Computed values

Within DFT-r2SCAN, CuLi₂P₂O₇ [C2/c, monoclinic] is found to have an isochoric heat capacity (50 K) of 29 J/(mol K), an isochoric heat capacity (100 K) of 71 J/(mol K), an isochoric heat capacity (200 K) of 145 J/(mol K), an isochoric heat capacity (298 K) of 192 J/(mol K), an isochoric heat capacity (600 K) of 258 J/(mol K) and an isochoric heat capacity (1000 K) of 282 J/(mol K).

Within r²SCAN+rVV10, In₃TeSe₃ [R3̄, rhombohedral] is found to have an isochoric heat capacity (50 K) of 84.0 J/(mol K), an isochoric heat capacity (100 K) of 135.8 J/(mol K), an isochoric heat capacity (200 K) of 163.1 J/(mol K), an isochoric heat capacity (298 K) of 169.4 J/(mol K), an isochoric heat capacity (600 K) of 172.9 J/(mol K) and an isochoric heat capacity (1000 K) of 174.3 J/(mol K).

Within DFT-r2SCAN, layered antiperovskite Li7O2Br3 [I4/mmm] is found to have an isochoric heat capacity (50 K) of 55 J/(mol K), an isochoric heat capacity (100 K) of 125 J/(mol K), an isochoric heat capacity (200 K) of 214 J/(mol K), an isochoric heat capacity (298 K) of 252 J/(mol K), an isochoric heat capacity (600 K) of 286 J/(mol K) and an isochoric heat capacity (1000 K) of 294 J/(mol K).

K3AcBi2S6 [C2/m] was studied in r²SCAN+rVV10, where its isochoric heat capacity (50 K) equals 108 J/(mol K), its isochoric heat capacity (100 K) equals 208 J/(mol K), its isochoric heat capacity (200 K) equals 270 J/(mol K), its isochoric heat capacity (298 K) equals 286 J/(mol K), its isochoric heat capacity (600 K) equals 295 J/(mol K) and its isochoric heat capacity (1000 K) equals 298 J/(mol K).

SnCuF₆ [C2/c, monoclinic] was studied in DFT-r2SCAN, where its isochoric heat capacity (50 K) equals 34.4 J/(mol K), its isochoric heat capacity (100 K) equals 84.0 J/(mol K), its isochoric heat capacity (200 K) equals 140.8 J/(mol K), its isochoric heat capacity (298 K) equals 166.4 J/(mol K), its isochoric heat capacity (600 K) equals 189.6 J/(mol K) and its isochoric heat capacity (1000 K) equals 196.0 J/(mol K).

hexagonal Y₂O₂S was studied in DFT-r2SCAN, where its isochoric heat capacity (50 K) equals 13.5 J/(mol K), its isochoric heat capacity (100 K) equals 46.0 J/(mol K), its isochoric heat capacity (200 K) equals 87.5 J/(mol K), its isochoric heat capacity (298 K) equals 104.5 J/(mol K), its isochoric heat capacity (600 K) equals 119.0 J/(mol K) and its isochoric heat capacity (1000 K) equals 122.5 J/(mol K).

Y3InO6 [R-3] was studied in DFT-r2SCAN, where its isochoric heat capacity (50 K) equals 26 J/(mol K), its isochoric heat capacity (100 K) equals 81 J/(mol K), its isochoric heat capacity (200 K) equals 163 J/(mol K), its isochoric heat capacity (298 K) equals 201 J/(mol K), its isochoric heat capacity (600 K) equals 235 J/(mol K) and its isochoric heat capacity (1000 K) equals 244 J/(mol K).

Within DFT-r2SCAN, Na2BeB2O5 [C2/c] is found to have an isochoric heat capacity (50 K) of 21 J/(mol K), an isochoric heat capacity (100 K) of 62 J/(mol K), an isochoric heat capacity (200 K) of 116 J/(mol K), an isochoric heat capacity (298 K) of 152 J/(mol K), an isochoric heat capacity (600 K) of 208 J/(mol K) and an isochoric heat capacity (1000 K) of 232 J/(mol K).

NaHF₂ [R3̄m, rhombohedral] was studied in DFT-r2SCAN, where its isochoric heat capacity (50 K) equals 15.6 J/(mol K), its isochoric heat capacity (100 K) equals 39.6 J/(mol K), its isochoric heat capacity (200 K) equals 59.2 J/(mol K), its isochoric heat capacity (298 K) equals 67.6 J/(mol K), its isochoric heat capacity (600 K) equals 83.6 J/(mol K) and its isochoric heat capacity (1000 K) equals 92.4 J/(mol K). In the lab, NaHF2 (R-3m) shows a heat capacity of 75 J/(mol K) (298 K).

demicheleite-(I) (BiSI) [Pnma, orthorhombic] was studied in r²SCAN+rVV10, where its isochoric heat capacity (50 K) equals 37.5 J/(mol K), its isochoric heat capacity (100 K) equals 55.5 J/(mol K), its isochoric heat capacity (200 K) equals 68.1 J/(mol K), its isochoric heat capacity (298 K) equals 71.7 J/(mol K), its isochoric heat capacity (600 K) equals 74.1 J/(mol K) and its isochoric heat capacity (1000 K) equals 74.4 J/(mol K).

Mg4Se3S [R3m] was studied in r²SCAN+rVV10, where its isochoric heat capacity (50 K) equals 50.4 J/(mol K), its isochoric heat capacity (100 K) equals 104.8 J/(mol K), its isochoric heat capacity (200 K) equals 162.4 J/(mol K), its isochoric heat capacity (298 K) equals 180.8 J/(mol K), its isochoric heat capacity (600 K) equals 194.4 J/(mol K) and its isochoric heat capacity (1000 K) equals 197.6 J/(mol K).

Within DFT-r2SCAN, Ga₃Rb [I4̄m2, tetragonal] is found to have an isochoric heat capacity (50 K) of 45.6 J/(mol K), an isochoric heat capacity (100 K) of 76.0 J/(mol K), an isochoric heat capacity (200 K) of 92.4 J/(mol K), an isochoric heat capacity (298 K) of 96.4 J/(mol K), an isochoric heat capacity (600 K) of 98.8 J/(mol K) and an isochoric heat capacity (1000 K) of 99.6 J/(mol K).

Within DFT-r2SCAN, AgScSi2O6 [C2/c] is found to have an isochoric heat capacity (50 K) of 28 J/(mol K), an isochoric heat capacity (100 K) of 69 J/(mol K), an isochoric heat capacity (200 K) of 132 J/(mol K), an isochoric heat capacity (298 K) of 170 J/(mol K), an isochoric heat capacity (600 K) of 220 J/(mol K) and an isochoric heat capacity (1000 K) of 238 J/(mol K).

BiYF₆ [Fm3̄m, cubic] was studied in DFT-r2SCAN, where its isochoric heat capacity (50 K) equals 72.0 J/(mol K), its isochoric heat capacity (100 K) equals 121.6 J/(mol K), its isochoric heat capacity (200 K) equals 163.2 J/(mol K), its isochoric heat capacity (298 K) equals 180.0 J/(mol K), its isochoric heat capacity (600 K) equals 193.6 J/(mol K) and its isochoric heat capacity (1000 K) equals 197.6 J/(mol K).

Within DFT-r2SCAN, ordered Sr₀.₂₅Ca₀.₇₅F₂ [Pm3̄m, cubic] is found to have an isochoric heat capacity (50 K) of 8.4 J/(mol K), an isochoric heat capacity (100 K) of 31.5 J/(mol K), an isochoric heat capacity (200 K) of 57.3 J/(mol K), an isochoric heat capacity (298 K) of 66.0 J/(mol K), an isochoric heat capacity (600 K) of 72.6 J/(mol K) and an isochoric heat capacity (1000 K) of 74.1 J/(mol K).

1:2 ordered perovskite Nb₂NiBa₃O₉ was studied in r²SCAN+U, where its isochoric heat capacity (50 K) equals 57 J/(mol K), its isochoric heat capacity (100 K) equals 147 J/(mol K), its isochoric heat capacity (200 K) equals 255 J/(mol K), its isochoric heat capacity (298 K) equals 304 J/(mol K), its isochoric heat capacity (600 K) equals 352 J/(mol K) and its isochoric heat capacity (1000 K) equals 366 J/(mol K).

Within DFT-r2SCAN, FeGeOS [Pca2₁, orthorhombic] is found to have an isochoric heat capacity (50 K) of 24.4 J/(mol K), an isochoric heat capacity (100 K) of 50.4 J/(mol K), an isochoric heat capacity (200 K) of 77.6 J/(mol K), an isochoric heat capacity (298 K) of 88.0 J/(mol K), an isochoric heat capacity (600 K) of 96.4 J/(mol K) and an isochoric heat capacity (1000 K) of 98.4 J/(mol K).

Within r²SCAN+rVV10, Ag₂BaSiSe₂S₂ [C2, monoclinic] is found to have an isochoric heat capacity (50 K) of 82.4 J/(mol K), an isochoric heat capacity (100 K) of 132.0 J/(mol K), an isochoric heat capacity (200 K) of 170.4 J/(mol K), an isochoric heat capacity (298 K) of 184.0 J/(mol K), an isochoric heat capacity (600 K) of 195.2 J/(mol K) and an isochoric heat capacity (1000 K) of 197.6 J/(mol K).

double perovskite MnNiY₂O₆ was studied in r²SCAN+U, where its isochoric heat capacity (50 K) equals 20 J/(mol K), its isochoric heat capacity (100 K) equals 69 J/(mol K), its isochoric heat capacity (200 K) equals 149 J/(mol K), its isochoric heat capacity (298 K) equals 192 J/(mol K), its isochoric heat capacity (600 K) equals 232 J/(mol K) and its isochoric heat capacity (1000 K) equals 243 J/(mol K).

SnTiO₄ [Cm, monoclinic] was studied in DFT-r2SCAN, where its isochoric heat capacity (50 K) equals 11.4 J/(mol K), its isochoric heat capacity (100 K) equals 39.0 J/(mol K), its isochoric heat capacity (200 K) equals 84.6 J/(mol K), its isochoric heat capacity (298 K) equals 110.4 J/(mol K), its isochoric heat capacity (600 K) equals 137.4 J/(mol K) and its isochoric heat capacity (1000 K) equals 145.2 J/(mol K).

VCo₄NiS₈ [R3m, rhombohedral] was studied in DFT-r2SCAN, where its isochoric heat capacity (50 K) equals 32 J/(mol K), its isochoric heat capacity (100 K) equals 126 J/(mol K), its isochoric heat capacity (200 K) equals 251 J/(mol K), its isochoric heat capacity (298 K) equals 298 J/(mol K), its isochoric heat capacity (600 K) equals 335 J/(mol K) and its isochoric heat capacity (1000 K) equals 344 J/(mol K).

VYF₇ [P2₁/c, monoclinic] was studied in r²SCAN+U, where its isochoric heat capacity (50 K) equals 33.3 J/(mol K), its isochoric heat capacity (100 K) equals 90.0 J/(mol K), its isochoric heat capacity (200 K) equals 155.7 J/(mol K), its isochoric heat capacity (298 K) equals 185.4 J/(mol K), its isochoric heat capacity (600 K) equals 212.4 J/(mol K) and its isochoric heat capacity (1000 K) equals 220.5 J/(mol K).

Pd₂Sr₃O₆ [C2/c, monoclinic] was studied in DFT-r2SCAN, where its isochoric heat capacity (50 K) equals 42 J/(mol K), its isochoric heat capacity (100 K) equals 106 J/(mol K), its isochoric heat capacity (200 K) equals 186 J/(mol K), its isochoric heat capacity (298 K) equals 224 J/(mol K), its isochoric heat capacity (600 K) equals 260 J/(mol K) and its isochoric heat capacity (1000 K) equals 268 J/(mol K).

Within r²SCAN+rVV10, HfNa₂Cl₆ [R3̄, rhombohedral] is found to have an isochoric heat capacity (50 K) of 72.0 J/(mol K), an isochoric heat capacity (100 K) of 143.1 J/(mol K), an isochoric heat capacity (200 K) of 196.2 J/(mol K), an isochoric heat capacity (298 K) of 210.6 J/(mol K), an isochoric heat capacity (600 K) of 220.5 J/(mol K) and an isochoric heat capacity (1000 K) of 223.2 J/(mol K).

olivine LiFeAsO4 [Pnma] was studied in r²SCAN+U, where its isochoric heat capacity (50 K) equals 18.2 J/(mol K), its isochoric heat capacity (100 K) equals 55.3 J/(mol K), its isochoric heat capacity (200 K) equals 105.0 J/(mol K), its isochoric heat capacity (298 K) equals 130.9 J/(mol K), its isochoric heat capacity (600 K) equals 159.6 J/(mol K) and its isochoric heat capacity (1000 K) equals 168.7 J/(mol K).

TiAg₂I₆O₁₈ [R3̄, rhombohedral] was studied in DFT-r2SCAN, where its isochoric heat capacity (50 K) equals 146 J/(mol K), its isochoric heat capacity (100 K) equals 275 J/(mol K), its isochoric heat capacity (200 K) equals 440 J/(mol K), its isochoric heat capacity (298 K) equals 526 J/(mol K), its isochoric heat capacity (600 K) equals 626 J/(mol K) and its isochoric heat capacity (1000 K) equals 656 J/(mol K).

Within DFT-r2SCAN, V₃AsTe₃ [P6₃/m, hexagonal] is found to have an isochoric heat capacity (50 K) of 51.8 J/(mol K), an isochoric heat capacity (100 K) of 110.6 J/(mol K), an isochoric heat capacity (200 K) of 152.6 J/(mol K), an isochoric heat capacity (298 K) of 163.8 J/(mol K), an isochoric heat capacity (600 K) of 172.2 J/(mol K) and an isochoric heat capacity (1000 K) of 173.6 J/(mol K).

Within DFT-r2SCAN, Sn₃SbF₉ [Pbcm, orthorhombic] is found to have an isochoric heat capacity (50 K) of 104 J/(mol K), an isochoric heat capacity (100 K) of 185 J/(mol K), an isochoric heat capacity (200 K) of 263 J/(mol K), an isochoric heat capacity (298 K) of 291 J/(mol K), an isochoric heat capacity (600 K) of 315 J/(mol K) and an isochoric heat capacity (1000 K) of 321 J/(mol K).

SrMn7O12 [Im-3] was studied in r²SCAN+U, where its isochoric heat capacity (50 K) equals 42 J/(mol K), its isochoric heat capacity (100 K) equals 140 J/(mol K), its isochoric heat capacity (200 K) equals 310 J/(mol K), its isochoric heat capacity (298 K) equals 392 J/(mol K), its isochoric heat capacity (600 K) equals 468 J/(mol K) and its isochoric heat capacity (1000 K) equals 488 J/(mol K).

AgYTeSe [P2₁, monoclinic] was studied in r²SCAN+rVV10, where its isochoric heat capacity (50 K) equals 49.2 J/(mol K), its isochoric heat capacity (100 K) equals 79.6 J/(mol K), its isochoric heat capacity (200 K) equals 94.0 J/(mol K), its isochoric heat capacity (298 K) equals 97.2 J/(mol K), its isochoric heat capacity (600 K) equals 99.2 J/(mol K) and its isochoric heat capacity (1000 K) equals 99.6 J/(mol K).

NiScSi [Pnma, orthorhombic] was studied in DFT-r2SCAN, where its isochoric heat capacity (50 K) equals 10.5 J/(mol K), its isochoric heat capacity (100 K) equals 34.8 J/(mol K), its isochoric heat capacity (200 K) equals 59.1 J/(mol K), its isochoric heat capacity (298 K) equals 66.9 J/(mol K), its isochoric heat capacity (600 K) equals 72.6 J/(mol K) and its isochoric heat capacity (1000 K) equals 74.1 J/(mol K).

AgBO₂ [Cc, monoclinic] was studied in DFT-r2SCAN, where its isochoric heat capacity (50 K) equals 22.8 J/(mol K), its isochoric heat capacity (100 K) equals 36.4 J/(mol K), its isochoric heat capacity (200 K) equals 52.8 J/(mol K), its isochoric heat capacity (298 K) equals 64.0 J/(mol K), its isochoric heat capacity (600 K) equals 83.6 J/(mol K) and its isochoric heat capacity (1000 K) equals 92.8 J/(mol K).